crystal	space group	functional	result
Sn3Nb3C4Ge2	P3m1, trigonal	DFT-LDA	cell volume V (Z = 1) 212.2 Å³
Gd4CrOS6	Cc, monoclinic	r²SCAN	volume of the unit cell 958.1 Å³; number of formula units Z 4